DFT results

We ran r²SCAN on mullite-type Al4Bi2O9 and found that its band gap at 300 K in r2SCAN is 2.83 eV.